Crystal  Symmetry  Functional  Result
tetragonal Ba$_2$In$_4$GaSn$_3$ intermetallic  P$\bar{4}$m2, no. 115  r2SCAN meta-GGA  number of 4s electrons per gallium atom in filled states 1.4; occupied Ga 4s band center relative to the Fermi level -5.66 eV; number of 4p electrons per gallium atom in filled states 2.2; occupied Ga 4p band center relative to the Fermi level -2.58 eV; number of 5s electrons per tin atom in filled states 1.4; occupied Sn 5s band center relative to the Fermi level -7.64 eV
orthorhombic SrInGa$_2$ intermetallic  Pnma, no. 62  r2SCAN meta-GGA  number of 4p electrons per gallium atom in filled states 2.5; occupied Ga 4p band center relative to the Fermi level -2.63 eV
Sc4SiAsSe2  P2/m  r2SCAN meta-GGA  number of 4p electrons per arsenic atom in filled states 4.1; occupied As 4p band center relative to the Fermi level -3.29 eV; number of 4p electrons per selenium atom in filled states 4.8; occupied Se 4p band center relative to the Fermi level -4.63 eV
tetragonal barium yttrium boride Ba$_3$YB$_{24}$  P4/mmm, no. 123  r2SCAN meta-GGA  number of 5p electrons per barium atom in filled states 5.9; occupied Ba 5p band center relative to the Fermi level -12.82 eV; number of 4d electrons per yttrium atom in filled states 1.5; occupied Y 4d band center relative to the Fermi level -4.24 eV; number of 2p electrons per boron atom in filled states 2.5; occupied B 2p band center relative to the Fermi level -5.00 eV
monoclinic Cs$_3$Np$_2$OCl$_{10}$  C2/m, no. 12  r2SCAN+U  number of 2p electrons per oxygen atom in filled states 4.4; occupied O 2p band centre relative to the VBM -3.21 eV; number of 3p electrons per chlorine atom in filled states 5.4; occupied Cl 3p band centre relative to the VBM -1.49 eV
tetragonal Ti$_3$Zn$_2$In intermetallic  P4/mmm, no. 123  r2SCAN meta-GGA  number of 5p electrons per indium atom in filled states 2.5; occupied In 5p band center relative to the Fermi level -3.37 eV
monoclinic Ni$_4$GeSi$_3$  P2$_1$/m, no. 11  r2SCAN meta-GGA  number of 3p electrons per silicon atom in filled states 2.9; occupied Si 3p band center relative to the Fermi level -4.64 eV
cubic ZrRhIrZn intermetallic  F$\bar{4}$3m, no. 216  r2SCAN meta-GGA  number of 4d electrons per zirconium atom in filled states 3.1; occupied Zr 4d band center relative to the Fermi level -3.43 eV; number of 4d electrons per rhodium atom in filled states 8.4; occupied Rh 4d band center relative to the Fermi level -2.99 eV; number of 5d electrons per iridium atom in filled states 8.2; occupied Ir 5d band center relative to the Fermi level -3.13 eV
delta-Ga  -  r2SCAN meta-GGA  number of 4s electrons per gallium atom in filled states 1.1; occupied Ga 4s band center relative to the Fermi level -5.65 eV; number of 4p electrons per gallium atom in filled states 1.8; occupied Ga 4p band center relative to the Fermi level -4.26 eV
CsZnGaAs2  C2/m  r2SCAN+rVV10  number of 5p electrons per cesium atom in filled states 5.9; occupied Cs 5p band centre relative to the VBM -9.43 eV; number of 3d electrons per zinc atom in filled states 10; occupied Zn 3d band centre relative to the VBM -7.31 eV; number of 4s electrons per gallium atom in filled states 1.1; occupied Ga 4s band centre relative to the VBM -7.13 eV
monoclinic Ti$_2$Nb$_3$Mo$_2$ intermetallic  C2/m, no. 12  r2SCAN meta-GGA  number of 3d electrons per titanium atom in filled states 2.8; occupied Ti 3d band center relative to the Fermi level -1.38 eV; number of 4d electrons per niobium atom in filled states 4.3; occupied Nb 4d band center relative to the Fermi level -1.82 eV; number of 4d electrons per molybdenum atom in filled states 5.3; occupied Mo 4d band center relative to the Fermi level -2.05 eV
triclinic CuInI$_3$Br  P1, no. 1  r2SCAN+rVV10  number of 3d electrons per copper atom in filled states 9.8; occupied Cu 3d band centre relative to the VBM -0.90 eV; number of 5s electrons per indium atom in filled states 1.1; occupied In 5s band centre relative to the VBM -6.64 eV; number of 5p electrons per indium atom in filled states 1.6; number of 5p electrons per iodine atom in filled states 5.2
tetragonal YTeF  P4/nmm, no. 129  r2SCAN meta-GGA  number of 2p electrons per fluorine atom in filled states 5.6; occupied F 2p band centre relative to the VBM -7.16 eV
TiFe5  Cmmm  r2SCAN meta-GGA  number of 3d electrons per titanium atom in filled states 3.0; occupied Ti 3d band center relative to the Fermi level -2.12 eV; number of 3d electrons per iron atom in filled states 6.8; occupied Fe 3d band center relative to the Fermi level -2.28 eV
monoclinic barium gallium bismuth phosphide Ba$_2$GaBiP  P2$_1$/m, no. 11  r2SCAN+rVV10  number of 5p electrons per barium atom in filled states 6.0; occupied Ba 5p band center relative to the Fermi level -13.91 eV; number of 4s electrons per gallium atom in filled states 1.3; occupied Ga 4s band center relative to the Fermi level -6.85 eV; number of 4p electrons per gallium atom in filled states 2.4; number of 6s electrons per bismuth atom in filled states 1.7
Ag5SbO4  C2/m  r2SCAN meta-GGA  number of 2p electrons per oxygen atom in filled states 5.1; occupied O 2p band center relative to the Fermi level -3.92 eV
monoclinic Th$_4$GeAsS$_2$  P2/m, no. 10  r2SCAN+rVV10  number of 4p electrons per germanium atom in filled states 2.9; occupied Ge 4p band center relative to the Fermi level -2.05 eV; number of 4s electrons per arsenic atom in filled states 1.4; occupied As 4s band center relative to the Fermi level -11.09 eV; number of 4p electrons per arsenic atom in filled states 3.6; occupied As 4p band center relative to the Fermi level -3.21 eV
CsScMo2O8  P-3m1  r2SCAN meta-GGA  number of 5p electrons per cesium atom in filled states 6.0; occupied Cs 5p band centre relative to the VBM -5.40 eV; number of 3d electrons per scandium atom in filled states 1.1; occupied Sc 3d band centre relative to the VBM -2.53 eV; number of 4d electrons per molybdenum atom in filled states 3.4; occupied Mo 4d band centre relative to the VBM -3.34 eV
CoNiPt2  P4/mmm  r2SCAN meta-GGA  number of 3d electrons per cobalt atom in filled states 7.6; occupied Co 3d band center relative to the Fermi level -2.74 eV; number of 3d electrons per nickel atom in filled states 8.7; occupied Ni 3d band center relative to the Fermi level -2.13 eV; number of 5d electrons per platinum atom in filled states 9.0; occupied Pt 5d band center relative to the Fermi level -3.73 eV
orthorhombic Pb$_2$OICl  Cmme, no. 67  r2SCAN+rVV10  number of 6s electrons per lead atom in filled states 1.9; occupied Pb 6s band centre relative to the VBM -5.98 eV; number of 6p electrons per lead atom in filled states 1.2; occupied Pb 6p band centre relative to the VBM -2.61 eV; number of 2p electrons per oxygen atom in filled states 4.9; occupied O 2p band centre relative to the VBM -2.18 eV
orthorhombic Ba$_6$TeS$_4$  Cmcm, no. 63  r2SCAN+rVV10  number of 5p electrons per barium atom in filled states 6.0; occupied Ba 5p band center relative to the Fermi level -14.60 eV; number of 5s electrons per tellurium atom in filled states 1.9; occupied Te 5s band center relative to the Fermi level -11.86 eV; number of 5p electrons per tellurium atom in filled states 5.4; occupied Te 5p band center relative to the Fermi level -3.60 eV
hexagonal yttrium iron antimonide Y$_6$FeSb$_2$  P$\bar{6}$2m, no. 189  r2SCAN+rVV10  number of 4d electrons per yttrium atom in filled states 2.1; occupied Y 4d band center relative to the Fermi level -1.70 eV; number of 3d electrons per iron atom in filled states 6.6; occupied Fe 3d band center relative to the Fermi level -2.73 eV; number of 5s electrons per antimony atom in filled states 1.5; occupied Sb 5s band center relative to the Fermi level -9.88 eV
rhombohedral CaMgAg$_4$In$_2$ intermetallic  R$\bar{3}$m, no. 166  r2SCAN meta-GGA  number of 4d electrons per silver atom in filled states 9.8; occupied Ag 4d band center relative to the Fermi level -5.32 eV; number of 5s electrons per indium atom in filled states 1.5; occupied In 5s band center relative to the Fermi level -5.85 eV; number of 5p electrons per indium atom in filled states 3.1; occupied In 5p band center relative to the Fermi level -2.61 eV
orthorhombic magnesium nickel ruthenium arsenide Mg$_2$NiRuAs$_2$  Ibam, no. 72  r2SCAN meta-GGA  number of 4p electrons per arsenic atom in filled states 4.2; occupied As 4p band center relative to the Fermi level -4.47 eV
rhombohedral lead titanium sulfide PbTi$_4$S$_8$  R$\bar{3}$m, no. 166  r2SCAN meta-GGA  number of 6s electrons per lead atom in filled states 1.9; occupied Pb 6s band center relative to the Fermi level -8.28 eV; number of 6p electrons per lead atom in filled states 1.3; number of 3d electrons per titanium atom in filled states 2.7; occupied Ti 3d band center relative to the Fermi level -3.53 eV; number of 3p electrons per sulfur atom in filled states 4.6
orthorhombic Ta$_{14}$VW intermetallic  Cmmm, no. 65  r2SCAN meta-GGA  number of 5d electrons per tantalum atom in filled states 4.0; occupied Ta 5d band center relative to the Fermi level -1.79 eV; number of 3d electrons per vanadium atom in filled states 3.8; occupied V 3d band center relative to the Fermi level -1.46 eV; number of 5d electrons per tungsten atom in filled states 5.1; occupied W 5d band center relative to the Fermi level -1.96 eV
SnPO4  P21/c  r2SCAN meta-GGA  number of 2p electrons per oxygen atom in filled states 5.0; occupied O 2p band centre relative to the VBM -3.53 eV
rhombohedral manganese platinum antimonide MnPt$_3$Sb$_8$  R$\bar{3}$, no. 148  r2SCAN meta-GGA  number of 3d electrons per manganese atom in filled states 5.6; occupied Mn 3d band center relative to the Fermi level -3.00 eV; number of 5d electrons per platinum atom in filled states 8.9; occupied Pt 5d band center relative to the Fermi level -3.87 eV; number of 5s electrons per antimony atom in filled states 1.7; occupied Sb 5s band center relative to the Fermi level -9.30 eV
monoclinic cesium cerium fluoride CsCeF$_5$  P2$_1$/c, no. 14  r2SCAN meta-GGA  number of 2p electrons per fluorine atom in filled states 5.5; occupied F 2p band centre relative to the VBM -1.23 eV
triclinic CaNpO$_2$(SeO$_3$)$_2$  P$\bar{1}$, no. 2  r2SCAN+U  number of 2p electrons per oxygen atom in filled states 4.7; occupied O 2p band centre relative to the VBM -2.53 eV
monoclinic La$_2$NiGa$_3$ intermetallic  Cm, no. 8  r2SCAN meta-GGA  number of 5d electrons per lanthanum atom in filled states 2.2; occupied La 5d band center relative to the Fermi level -2.19 eV; number of 4f electrons per lanthanum atom in filled states 0.2; occupied La 4f band center relative to the Fermi level -1.31 eV; number of 3d electrons per nickel atom in filled states 8.8; occupied Ni 3d band center relative to the Fermi level -1.44 eV
monoclinic strontium scandium zirconium oxide Sr$_2$ScZrO$_6$  C2/m, no. 12  r2SCAN meta-GGA  number of 3d electrons per scandium atom in filled states 1.2; occupied Sc 3d band center relative to the Fermi level -2.16 eV; number of 4d electrons per zirconium atom in filled states 1.8; occupied Zr 4d band center relative to the Fermi level -2.61 eV; number of 2p electrons per oxygen atom in filled states 5.0; occupied O 2p band center relative to the Fermi level -1.54 eV